Calculations on trigonal Ag2CaS2 (P-3m1) with DFT (PBEsol) yield a lowest Γ-point phonon frequency excluding acoustic modes (imaginary reported as negative) of 78.59 cm-1, an orientation-averaged linear thermal expansion coefficient α_L(300 K) of 18.91 ppm/°C, an in-plane (⊥ c) coefficient of linear thermal expansion at 300 K of 16.61 ppm/°C, a c-axis coefficient of thermal expansion (CTE) at 300 K of 23.52 ppm/°C, a Grüneisen coefficient at a temperature of 300 K of 2.028 and a C_P(T = 300 K) of 122.25 J/(mol K). With r2SCAN meta-GGA, we obtain for cubic CuHfNiZn (F-43m) an energy above the ground-state hull of 53 meV per atom, an E_coh of 4.39 eV/atom, a density of states at the Fermi energy of 0.63 per eV per atom, an unrenormalized Sommerfeld coefficient γ_0 of 5.92 mJ/(mol K²), a density of 10.88 g/cc and a formation energy with SOC of -0.296 eV/atom. Calculations on orthorhombic P2Pd4Y (Cmmm) with r2SCAN meta-GGA yield an energy above the ground-state hull of 40 meV per atom, an E_coh of 4.78 eV/atom, a density of states at the Fermi energy of 0.36 per eV per atom, an unrenormalized Sommerfeld coefficient γ_0 of 6.02 mJ/(mol K²) and a density of 8.56 g/cc. With r2SCAN, harmonic, we obtain for trigonal GaGeMo (P3212) (at: A) an upper edge divided by lower edge of the lowest-frequency gap in the r2SCAN phonon spectrum (set to 1 without a gap) of 1, a zero-point energy (r2SCAN) of 33.9 meV per atom, a vibrational contribution to the entropy at 298 K using the r²SCAN functional of 90.6 J/(mol K) and a lowest phonon at A (negative if imaginary) by r2SCAN of 64 cm⁻¹. Calculations on NiCu5Ge2 (Pbam) with r2SCAN meta-GGA yield an energy above the ground-state hull of 57 meV per atom, an E_coh of 3.99 eV/atom, a density of states at the Fermi energy of 0.37 per eV per atom, an unrenormalized Sommerfeld coefficient γ_0 of 6.96 mJ/(mol K²) and a density of 8.94 g/cc. With r2SCAN+rVV10, we obtain for monoclinic CrTa2Te6 (C2/m) an energy above the ground-state hull of 27 meV per atom, an E_coh of 4.33 eV/atom, a density of states at the Fermi energy of 0.35 per eV per atom, an unrenormalized Sommerfeld coefficient γ_0 of 7.29 mJ/(mol K²), a density of 8.01 g/cc and a formation energy with SOC of -0.391 eV/atom. With r2SCAN meta-GGA, we obtain for trigonal F3La (P-3c1) a lattice vibrational entropy at 50 K of 9.2 J/(mol K), a lattice vibrational entropy at 100 K of 31.2 J/(mol K), a lattice vibrational entropy at 200 K of 75.2 J/(mol K), a lattice vibrational entropy at 298 K of 108.4 J/(mol K), a lattice vibrational entropy at 600 K of 174.0 J/(mol K) and a lattice vibrational entropy at 1000 K of 224.0 J/(mol K). As measured, it has a standard entropy of 106.99 J/(mol K) (298 K). Calculations on orthorhombic AgNa3S2 (Ibam) with r2SCAN meta-GGA yield a lattice vibrational entropy at 50 K of 27.6 J/(mol K), a lattice vibrational entropy at 100 K of 75.6 J/(mol K), a lattice vibrational entropy at 200 K of 154.8 J/(mol K), a lattice vibrational entropy at 298 K of 208.8 J/(mol K), a lattice vibrational entropy at 600 K of 310.2 J/(mol K) and a lattice vibrational entropy at 1000 K of 385.8 J/(mol K). With r2SCAN+rVV10, we obtain for aluminum germanium boron oxide glass (Ge/(Al+Ge+B) = 0.13, B/(Al+Ge+B) = 0.1) (remark: a learned potential made the glass) a phonon entropy S_ph (T = 300 K) of 1.59 k_B per atom and a zero-point energy (ZPE) of 93.8 meV per atom. Calculations on trigonal I3Ru (P-31m) with PBEsol+DMFT yield a Sommerfeld coefficient γ of 29.192 mJ/(mol K²). Calculations on tetragonal AuNi5Pt4 (P4/mmm) with r2SCAN meta-GGA yield an energy above the ground-state hull of 32 meV per atom, an E_coh of 5.02 eV/atom, a density of states at the Fermi energy of 1.02 per eV per atom, an unrenormalized Sommerfeld coefficient γ_0 of 24.1 mJ/(mol K²), a density of 15.87 g/cc and a formation energy with SOC of -0.077 eV/atom. Calculations on orthorhombic N2TaTiZr2 (Amm2) with PBEsol+DMFT yield a Sommerfeld coefficient γ of 6.120 mJ/(mol K²). With r2SCAN meta-GGA, we obtain for cubic Fe2SiV (Fm-3m) a C_V at 50 K of 7.2 J/(mol K), a C_V at 100 K of 37.2 J/(mol K), a C_V at 200 K of 74.0 J/(mol K), a C_V at 298 K of 86.8 J/(mol K), a C_V at 600 K of 96.4 J/(mol K) and a C_V at 1000 K of 98.4 J/(mol K). With PBEsol+DMFT, we obtain for TiGe (P63/mmc) a Sommerfeld coefficient γ of 1.372 mJ/(mol K²). With r2SCAN meta-GGA, we obtain for tetragonal Ca4Pd3Rh (P4/mmm) an energy above the ground-state hull of 46 meV per atom, an E_coh of 3.83 eV/atom, a density of states at the Fermi energy of 0.39 per eV per atom, an unrenormalized Sommerfeld coefficient γ_0 of 7.28 mJ/(mol K²) and a density of 5.77 g/cc. With r2SCAN meta-GGA, we obtain for monoclinic PtRh2Ru (C2/m) an energy above the ground-state hull of 32 meV per atom, an E_coh of 5.72 eV/atom, a density of states at the Fermi energy of 1.04 per eV per atom, an unrenormalized Sommerfeld coefficient γ_0 of 9.80 mJ/(mol K²), a density of 14.85 g/cc and a formation energy with SOC of -0.011 eV/atom. Calculations on cubic PdPtSi (F-43m) with PET-OMAD-S (machine-learned potential) yield a lowest Γ-point phonon frequency excluding acoustic modes (imaginary reported as negative) of 183.6 cm-1, an orientation-averaged linear thermal expansion coefficient α_L(300 K) of 9.030 ppm/°C, a Grüneisen coefficient at a temperature of 300 K of 2.120, a C_P(T = 300 K) of 69.66 J/(mol K) and an absolute entropy at 298.15 K of 94.38 J/(mol K). Calculations on trigonal CaCeCu2Si2 (P-3m1) with r2SCAN meta-GGA yield an energy above the ground-state hull of 0.0 meV per atom, an E_coh of 4.42 eV/atom, a density of states at the Fermi energy of 0.21 per eV per atom, an unrenormalized Sommerfeld coefficient γ_0 of 3.00 mJ/(mol K²) and a density of 5.15 g/cc. With r2SCAN meta-GGA, we obtain for tetragonal InZnZr6 (P4/mmm) an energy above the ground-state hull of 17 meV per atom, an E_coh of 4.96 eV/atom, a density of states at the Fermi energy of 0.92 per eV per atom, an unrenormalized Sommerfeld coefficient γ_0 of 17.36 mJ/(mol K²) and a density of 7.07 g/cc. With PBEsol+DMFT, we obtain for Cr3C2 (R-3c) a Sommerfeld coefficient γ of 19.300 mJ/(mol K²). With r2SCAN meta-GGA, we obtain for monoclinic Cr6MnV2 (C2/m) an energy above the ground-state hull of 25 meV per atom, an E_coh of 3.75 eV/atom, a density of states at the Fermi energy of 0.42 per eV per atom, an unrenormalized Sommerfeld coefficient γ_0 of 9.00 mJ/(mol K²) and a density of 6.65 g/cc. Calculations on tetragonal NbNi2Si4Ti (P4mm) with r2SCAN meta-GGA yield an energy above the ground-state hull of 69 meV per atom, an E_coh of 5.47 eV/atom, a density of states at the Fermi energy of 0.41 per eV per atom, an unrenormalized Sommerfeld coefficient γ_0 of 7.68 mJ/(mol K²) and a density of 5.68 g/cc. Calculations on Mg3Ag2Ga2 (Immm) with r2SCAN meta-GGA yield an energy above the ground-state hull of 42 meV per atom, an E_coh of 2.51 eV/atom, a density of states at the Fermi energy of 0.28 per eV per atom, an unrenormalized Sommerfeld coefficient γ_0 of 4.62 mJ/(mol K²) and a density of 5.53 g/cc. Calculations on maslovite (BiPtTe) with r2SCAN+rVV10 yield an energy above the ground-state hull of 0.0 meV per atom, an E_coh of 4.09 eV/atom, a density of states at the Fermi energy of 0.46 per eV per atom, an unrenormalized Sommerfeld coefficient γ_0 of 3.27 mJ/(mol K²), a density of 11.8 g/cc and a formation energy with SOC of -0.300 eV/atom. Measurements on BiPtTe (maslovite, Pa-3) find a density of 11.81 g/cm³ (calculated from X-ray cell).